First-principles data

Within r²SCAN, tetragonal ordered Zr$_{0.5}$Ti$_{0.5}$Pt$_3$ (space group P4/mmm) is found to have an imaginary part of the interband dielectric function at 3 eV of 32 and an imaginary part of the interband dielectric function at 5 eV of 9.1.

monoclinic CaMg$_3$Rh (space group P2$_1$/m) was studied in r²SCAN, where its imaginary part of the interband dielectric function at 3 eV equals 7.3 and its imaginary part of the interband dielectric function at 5 eV equals 2.6.

orthorhombic Ca$_2$Pd$_6$BAs (space group Pmmn) was studied in r²SCAN, where its imaginary part of the interband dielectric function at 0.5 eV equals 69, its imaginary part of the interband dielectric function at 0.75 eV equals 54, its imaginary part of the interband dielectric function at 1 eV equals 28, its imaginary part of the interband dielectric function at 1.25 eV equals 21, its imaginary part of the interband dielectric function at 1.5 eV equals 17 and its imaginary part of the interband dielectric function at 2 eV equals 12.

Within r²SCAN, Nb10Ga6C (space group P-31m) is found to have an imaginary part of the interband dielectric function at 0.5 eV of 59, an imaginary part of the interband dielectric function at 0.75 eV of 45, an imaginary part of the interband dielectric function at 1 eV of 34, an imaginary part of the interband dielectric function at 1.25 eV of 26, an imaginary part of the interband dielectric function at 1.5 eV of 26 and an imaginary part of the interband dielectric function at 2 eV of 26.

cubic TiCoNiGa (space group F-43m) was studied in r²SCAN, where its imaginary part of the interband dielectric function at 3 eV equals 22 and its imaginary part of the interband dielectric function at 5 eV equals 10.

monoclinic KTlTe$_5$ (space group Cm) was studied in r2SCAN+rVV10, where its imaginary part of the interband dielectric function at 3 eV equals 11 and its imaginary part of the interband dielectric function at 5 eV equals 4.6.

orthorhombic Sr$_4$Pt$_3$Si (space group Pmm2) was studied in r²SCAN, where its imaginary part of the interband dielectric function at 3 eV equals 7.7 and its imaginary part of the interband dielectric function at 5 eV equals 4.6.

tetragonal SrPdAlSi$_2$ (space group I-4m2) was studied in r²SCAN, where its imaginary part of the interband dielectric function at 3 eV equals 17 and its imaginary part of the interband dielectric function at 5 eV equals 7.9.

cubic ErS (erbium monosulfide) (space group Fm-3m) was studied in r²SCAN, where its imaginary part of the interband dielectric function at 3 eV equals 1.3 and its imaginary part of the interband dielectric function at 5 eV equals 2.6.

Within r²SCAN, hexagonal BaIn$_2$Sn$_3$ (space group P6/mmm) is found to have an imaginary part of the interband dielectric function at 0.5 eV of 118, an imaginary part of the interband dielectric function at 0.75 eV of 66, an imaginary part of the interband dielectric function at 1 eV of 32, an imaginary part of the interband dielectric function at 1.25 eV of 25, an imaginary part of the interband dielectric function at 1.5 eV of 22 and an imaginary part of the interband dielectric function at 2 eV of 17.

La5B2O2N4 (space group C2/m) was studied in r²SCAN, where its imaginary part of the interband dielectric function at 0.5 eV equals 30, its imaginary part of the interband dielectric function at 0.75 eV equals 18, its imaginary part of the interband dielectric function at 1 eV equals 13, its imaginary part of the interband dielectric function at 1.25 eV equals 8.3, its imaginary part of the interband dielectric function at 1.5 eV equals 4.4 and its imaginary part of the interband dielectric function at 2 eV equals 2.4.

monoclinic KCuSe$_3$ (space group C2/c) was studied in r2SCAN+rVV10, where its imaginary part of the interband dielectric function at 0.5 eV equals 30, its imaginary part of the interband dielectric function at 0.75 eV equals 23, its imaginary part of the interband dielectric function at 1 eV equals 16, its imaginary part of the interband dielectric function at 1.25 eV equals 11, its imaginary part of the interband dielectric function at 1.5 eV equals 9.3 and its imaginary part of the interband dielectric function at 2 eV equals 5.9.